DFT results

optB88-vdW gives InNiRh2B (P2/m) a N(E) within ~0.4 eV of EF of 0.388 states/eV per atom.

PBEsol gives TlLaO3 (P63/mmc) a formation energy per atom of -2.12 eV per atom.

r²SCAN predicts that a (001) slab of Pd5CaP2 (Immm) (top layer half a plane of CaPd, then 2 Pd) has a displacement of surface calcium atoms away from the middle of the slab of -0.39 Å and a displacement of surface palladium atoms away from the middle of the slab of -0.09 Å.

r²SCAN+rVV10 gives PtCa3Ba (I4mm) a bandgap calculated with spin–orbit coupling (SOC) of 0.00 eV.